Task: estimate the r2SCAN meta-GGA result for the Pt-Ag-Au compound PtAg3Au12 (P4/mmm, no. 123).
Answer: reflectance at a wavelength of 450 nm 47 %, reflectance at a wavelength of 550 nm 60 %, reflectance at a wavelength of 633 nm 75 % and reflectance at a wavelength of 650 nm 77 %

Task: estimate the r2SCAN+rVV10 result for sodium bismuth protactinium sulfide (NaBi2PaS6) (R3, no. 146).
Answer: energy separation between the two highest valence bands 0.18 eV

Q: What does r2SCAN+D3 give for a (103)-oriented surface of Ta3SeS8 (P2_1/m, no. 11)?
A: The surface energy γ is 0.3 J m-2.

Q: What does r2SCAN meta-GGA give for barium yttrium indium oxide (Ba3YIn2O6) (P-3m1, no. 164)?
A: The density of states at the Fermi level is 0.23 per eV per atom.

Task: estimate the r2SCAN meta-GGA result for the Y-Zn compound YZn3 (Pnma, no. 62).
Answer: ε_2 at 3 eV excluding the intraband (Drude) term 14 and ε_2 at 5 eV excluding the intraband (Drude) term 7.5

Task: estimate the r2SCAN meta-GGA result for scandium hydride (Sc16H) (P3m1, no. 156) (no spin).
Answer: calculated bandgap energy 0.0 eV

Task: estimate the phonons alone in r2SCAN, at 300 K result for AgAuZn2 (Fm-3m).
Answer: electron λ_mfp (300 K, r2SCAN) 13.7 nm

Task: estimate the HSE06+D3(BJ) result for C12H8Br2AgN4 (P-1, no. 2) (remark: doubtful: a missing or small moment may come from starting with too little spin, or none).
Answer: calculated bandgap energy 0.0 eV

Task: estimate the r2SCAN+rVV10 result for C2H9N4O4P (Cc, no. 9).
Answer: formation energy per atom -0.8 eV per atom

Task: estimate the r2SCAN meta-GGA result for Pd7Ga3 (C2/m).
Answer: elastic constant C46 -4.9 GPa

Q: What does r2SCAN meta-GGA give for the Zr-Ta-Ir compound Zr2TaIr3 (Immm, no. 71)?
A: The formation energy per atom is -0.9 eV per atom.

Task: estimate the r2SCAN+rVV10 result for Al(111) on Mg-ended KMgF3(001) (cubic perovskite structure) (remark: this method failed a lab check: a work of adhesion's change between two substrates).
Answer: interfacial work of separation 0.36 J m-2, work of adhesion W_ad (at most 2γ_metal) 0.36 J m-2 and contact angle θ 130 °

Task: estimate the r2SCAN meta-GGA result for strontium rhodium palladium antimonide (Sr2RhPd3Sb4) (P-4m2, no. 115).
Answer: strontium 4d density of states at the Fermi energy per eV per strontium atom 0.39, rhodium 4d density of states at the Fermi energy per eV per rhodium atom 0.98, palladium 4d density of states at the Fermi energy per eV per palladium atom 0.28, antimony 5s density of states at the Fermi energy per eV per antimony atom 0.057 and antimony 5p density of states at the Fermi energy per eV per antimony atom 0.47

Q: What does vdW-DF-C09 give for the (100) surface of Hf2PdCu2 (P4/mbm) (10.2 Å film) (remark: doubtful: it includes the strain energy of another functional's geometry)?
A: The surface energy γ is 2.3 J m-2.

Task: estimate the HSE06 + spin-orbit coupling result for grumiplucite (Bi2HgS4).
Answer: intrinsic Seebeck coefficient at 900 K with DOS scattering -655 uV/K

Task: estimate the rev-vdW-DF2 result for scandium sesquiselenide (Sc2Se3) (R-3m, no. 166).
Answer: m_e* 0.58 m0